First-principles data

Crystal & Space group & System & Method & Remark & Result \\
\hline
C$_{5}$H$_{7}$BrO$_{2}$ & P2$_{1}$2$_{1}$2$_{1}$ & - & r²SCAN+rVV10 & - & nearest neighbours (C–H) 1.09 Å; nearest neighbours (C–O) 1.21 Å; nearest neighbours (C–Br) 1.95 Å \\
MgSb4Se7 & C2/m & electrons & r²SCAN + SOC & The undoped crystal's own electrons and holes change the coefficient by 10 μV/K or more up to 10¹⁸ per cm³ at 600 K and up to 10¹⁹ at 900 K, and the second set's often at heavier doping and lower temperature too. Those values hang on the gap, and on giving electrons and holes the same relaxation time. r2SCAN usually makes a gap too narrow. HSE06 gives these bands a gap of 0.57 eV & highest power factor over relaxation time (300 K) 3.8 ×10¹⁰ W/(m K² s); highest power factor over relaxation time (900 K) 30 ×10¹⁰ W/(m K² s) \\
Ba-Pt-In compound BaPt$_{2}$In$_{2}$ & P4/nmm & - & r²SCAN & - & field gradient's asymmetry (Ba) 0.00 \\
Cu2HgSnTe4 & I-42m & Zn substituting for Hg, 1 in 4 & HSE06 & doubtful: it includes the strain energy of another functional's geometry & substitution energy -0.6 eV \\
HgGa4As4Se & R3m & - & r²SCAN + SOC & The undoped crystal's own electrons and holes change the coefficient by 10 μV/K or more up to 10¹⁸ per cm³ at 600 K and up to 10¹⁹ at 900 K, and the second set's often at heavier doping and lower temperature too. Those values, of which some even have their sign reversed, hang on the gap, and on giving electrons and holes the same relaxation time. r2SCAN usually makes a gap too narrow. HSE06 gives these bands a gap of 0.90 eV & undoped Seebeck coefficient (a, 300 K) -552 μV/K; undoped Seebeck coefficient (a, 600 K) -318 μV/K; undoped Seebeck coefficient (a, 900 K) -221 μV/K; undoped Seebeck coefficient (c, 300 K) -800 μV/K; undoped Seebeck coefficient (c, 600 K) -430 μV/K; undoped Seebeck coefficient (c, 900 K) -309 μV/K \\
HfZrO4 & Pc & W on Hf's site next to Y on Zr's site, an ordered alloy & PBE0 & - & transition level above valence band (+1/0) 3.56 eV; transition level above valence band (0/-1) 4.08 eV; transition level above valence band (-1/-2) 5.36 eV; transition level above valence band (-2/-3) 5.45 eV \\
Mg$_{3}$NF$_{3}$ & Pm$\bar{3}$m & at 300 kelvin & r²SCAN & - & frequency below which heat is carried in 100 nm grains (50%) 182 cm-1; frequency below which heat is carried in 100 nm grains (90%) 331 cm-1 \\
hexagonal magnesium(10$\bar{1}$0)/tetragonal potassium tetrachloroplatinate (100) & - & - & r²SCAN+rVV10 & - & shortest distance across 2.59 Å; interface dipole 1.24 eV \\